Computed values

Calculations on Pt8Rh2Sb (space group No. 12) with r2SCAN meta-GGA yield a Rh 4d partial density of states at the Fermi level per eV per Rh atom of 1.63, a Pt 5d partial density of states at the Fermi level per eV per Pt atom of 0.96, a Sb 5s partial density of states at the Fermi level per eV per Sb atom of 0.13 and a Sb 5p partial density of states at the Fermi level per eV per Sb atom of 0.20. With r2SCAN meta-GGA, we obtain for Y2CaSi6 (space group No. 191) a Ca 3d partial density of states at the Fermi level per eV per Ca atom of 0.27, an Y 4d partial density of states at the Fermi level per eV per Y atom of 0.53 and a Si 3p partial density of states at the Fermi level per eV per Si atom of 0.32. With r2SCAN meta-GGA, we obtain for Pt5As2 (space group No. 15) a Pt 5d partial density of states at the Fermi level per eV per Pt atom of 0.41, an As 4s partial density of states at the Fermi level per eV per As atom of 0.081 and an As 4p partial density of states at the Fermi level per eV per As atom of 0.29. Calculations on Pd4Ca2GeSi3 (space group No. 115) with r2SCAN meta-GGA yield a Ca 3d partial density of states at the Fermi level per eV per Ca atom of 0.36, a Pd 4d partial density of states at the Fermi level per eV per Pd atom of 0.27, a Ge 4s partial density of states at the Fermi level per eV per Ge atom of 0.075, a Ge 4p partial density of states at the Fermi level per eV per Ge atom of 0.37 and a Si 3p partial density of states at the Fermi level per eV per Si atom of 0.52.